With DFT-HSE06, we obtain for tetragonal HgCuInSiS<sub>4</sub> (I-4, #82) a cell volume of 360.9 Å³ and a number of atoms in the cell of 16.